[PBE+U] LiTlCrF6 in P-3: unit cell volume (18 atoms) = 248.2 Å³